DFT results

GGA-PBEsol predicts that FeSc3N (space group Pm-3m) has a unit cell volume (Z = 1) of 80.42 Å³.
r2SCAN+rVV10 predicts that PdGeSb (space group Pbca) has a unit cell volume (24 atoms) of 481.9 Å³.
r2SCAN+rVV10 gives IrSbSe4 (space group C2/m) a unit cell volume (Z = 2) of 287.2 Å³.
rev-vdW-DF2 gives BN (space group P-6m2) a unit cell volume (4 atoms) of 35.36 Å³.
GGA-PBEsol predicts that Y6AsBi4Sb (space group C2) has a unit cell volume (24 atoms) of 692.1 Å³.
r2SCAN+rVV10 predicts that C4H6Ag2F6O7S2 (space group P-1) has a unit cell volume of 599.9 Å³ and a number of formula units Z of 2.
GGA-PBEsol gives BeCd6SeTe6 (space group R3m) a unit cell volume (hexagonal axes, 42 atoms) of 1332 Å³.
GGA-PBE predicts that BiPd2O4 (space group I41/a) has a unit cell volume of 360.1 Å³, a number of formula units Z of 4 and a volume per atom of 12.86 Å³.
r²SCAN predicts that Sc2InAlO6 (space group P-6m2) has a unit cell volume (10 atoms) of 117.6 Å³.
HSE gives Mo4SiGe (space group Pmc21) a unit cell volume of 177.4 Å³, a number of formula units Z of 2 and a volume per atom of 14.79 Å³.
GGA-PBEsol gives Pb4GeTe5 (space group R-3m) a unit cell volume (hexagonal axes, 30 atoms) of 953.9 Å³.
r²SCAN gives IrAl4 (space group Cmmm) a unit cell volume (10 atoms) of 163.4 Å³.